[MS2] ReNbSeTe3 (P3m1) (remark: doubtful: a missing or small moment may come from starting with too little spin, or none): net moment = 0.00 μB per atom
[DFT (LDA)] NiGe2F6 (C2/m): net moment = 0.22 μB per atom
[DFT-HSE06] BaMnO4 (Pnma) (remark: the magnetic order is undecided): net moment = 0.17 μB per atom
[r²SCANh] Th3P4-type Nd3Te4 (remark: 4f moments left out): net moment = 0.05 μB per atom
[r²SCAN+U] V3PuCs2F12 (C2/m): net moment = 0.72 μB per atom
[r²SCAN+U+rVV10] orthorhombic CuGeO3: net moment = 0.00 μB per atom
[r²SCAN+rVV10] SnAlO2 (I4/mmm): net moment = 0.00 μB per atom
[r²SCAN+rVV10] CuAlSn2P4 (Pc): net moment = 0.00 μB per atom